DFT results

We ran r2SCAN+rVV10 on C12H10Cl2N2 [P-1] and found that its Cl 3p PDOS per atom integrated over occupied states is 5.0 and its occupied Cl 3p band center relative to the valence band maximum is -3.36 eV.
When C16H6S6 [C2/c] is calculated with r2SCAN+rVV10, the C 2p PDOS per atom integrated over occupied states is 3.0, the H 1s PDOS per atom integrated over occupied states is 0.6, the occupied H 1s band center relative to the valence band maximum is -7.61 eV, the S 3p PDOS per atom integrated over occupied states is 3.9 and the occupied S 3p band center relative to the valence band maximum is -4.81 eV.
We ran r²SCAN on Ga1 Rh4 Sn1 Zn2 [No. 123] and found that its Rh 4d PDOS per atom integrated over occupied states is 8.6, its occupied Rh 4d band center relative to the Fermi level is -2.71 eV, its Zn 3d PDOS per atom integrated over occupied states is 10, its occupied Zn 3d band center relative to the Fermi level is -7.49 eV, its Ga 4s PDOS per atom integrated over occupied states is 1.2 and its occupied Ga 4s band center relative to the Fermi level is -7.64 eV.
When Au6 Ba2 Ga1 Zn1 [No. 166] is calculated with r²SCAN, the Ga 4s PDOS per atom integrated over occupied states is 1.4, the occupied Ga 4s band center relative to the Fermi level is -7.33 eV, the Ga 4p PDOS per atom integrated over occupied states is 2.9 and the occupied Ga 4p band center relative to the Fermi level is -3.48 eV.
When Ir1 Si3 Th1 [No. 107] is calculated with r²SCAN, the Th 6d PDOS per atom integrated over occupied states is 2.8, the occupied Th 6d band center relative to the Fermi level is -3.93 eV, the Th 5f PDOS per atom integrated over occupied states is 0.7, the occupied Th 5f band center relative to the Fermi level is -2.15 eV, the Ir 5d PDOS per atom integrated over occupied states is 8.1 and the occupied Ir 5d band center relative to the Fermi level is -4.11 eV.
We ran r²SCAN on Ga2 Hf1 Ru1 [No. 11] and found that its Ga 4p PDOS per atom integrated over occupied states is 2.2 and its occupied Ga 4p band center relative to the Fermi level is -3.74 eV.
When ZrAs2 [P4/nmm] is calculated with r²SCAN, the Zr 4d PDOS per atom integrated over occupied states is 3.0, the occupied Zr 4d band center relative to the Fermi level is -2.88 eV, the As 4s PDOS per atom integrated over occupied states is 1.6, the occupied As 4s band center relative to the Fermi level is -11.00 eV, the As 4p PDOS per atom integrated over occupied states is 3.5 and the occupied As 4p band center relative to the Fermi level is -3.31 eV.
We ran r²SCAN on Sr2Au6InAl [C2/m] and found that its Al 3p PDOS per atom integrated over occupied states is 2.6 and its occupied Al 3p band center relative to the Fermi level is -3.45 eV.
We ran r²SCAN on Ge1 Ni1 Rh1 [No. 62] and found that its Ni 3d PDOS per atom integrated over occupied states is 8.9, its occupied Ni 3d band center relative to the Fermi level is -1.89 eV, its Rh 4d PDOS per atom integrated over occupied states is 8.4, its occupied Rh 4d band center relative to the Fermi level is -2.58 eV, its Ge 4s PDOS per atom integrated over occupied states is 1.4 and its occupied Ge 4s band center relative to the Fermi level is -9.89 eV.
When Mg2Pd2InGa [Pmc21] is calculated with r²SCAN, the Ga 4s PDOS per atom integrated over occupied states is 1.3, the occupied Ga 4s band center relative to the Fermi level is -6.42 eV, the Ga 4p PDOS per atom integrated over occupied states is 2.6 and the occupied Ga 4p band center relative to the Fermi level is -3.19 eV.
When CaAu3Ga3 [P21/m] is calculated with r²SCAN, the Au 5d PDOS per atom integrated over occupied states is 9.6, the occupied Au 5d band center relative to the Fermi level is -5.02 eV, the Ga 4s PDOS per atom integrated over occupied states is 1.4, the occupied Ga 4s band center relative to the Fermi level is -6.23 eV, the Ga 4p PDOS per atom integrated over occupied states is 2.3 and the occupied Ga 4p band center relative to the Fermi level is -3.59 eV.
We ran r2SCAN+rVV10 on Hf3Po2 [I4/mmm] and found that its Hf 5d PDOS per atom integrated over occupied states is 3.1, its occupied Hf 5d band center relative to the Fermi level is -1.72 eV, its Po 6p PDOS per atom integrated over occupied states is 4.3 and its occupied Po 6p band center relative to the Fermi level is -3.48 eV.
We ran r²SCAN on Y2Rh2ZnAl [Ibam] and found that its Y 4d PDOS per atom integrated over occupied states is 2.0, its occupied Y 4d band center relative to the Fermi level is -2.16 eV, its Rh 4d PDOS per atom integrated over occupied states is 8.6, its occupied Rh 4d band center relative to the Fermi level is -2.59 eV, its Zn 3d PDOS per atom integrated over occupied states is 9.9 and its occupied Zn 3d band center relative to the Fermi level is -7.38 eV.
When Er2Ti2O5S2 [I4/mmm] is calculated with r²SCAN, the S 3p PDOS per atom integrated over occupied states is 4.7 and the occupied S 3p band center relative to the valence band maximum is -1.83 eV.
We ran r²SCAN on Mg1 Ru5 Si4 [No. 123] and found that its Ru 4d PDOS per atom integrated over occupied states is 7.7, its occupied Ru 4d band center relative to the Fermi level is -2.70 eV, its Si 3p PDOS per atom integrated over occupied states is 2.6 and its occupied Si 3p band center relative to the Fermi level is -4.85 eV.
When As3 Ba2 In1 Pt4 [No. 115] is calculated with r²SCAN, the In 5p PDOS per atom integrated over occupied states is 2.0, the As 4s PDOS per atom integrated over occupied states is 1.7, the occupied As 4s band center relative to the Fermi level is -11.43 eV, the As 4p PDOS per atom integrated over occupied states is 3.7 and the occupied As 4p band center relative to the Fermi level is -4.01 eV.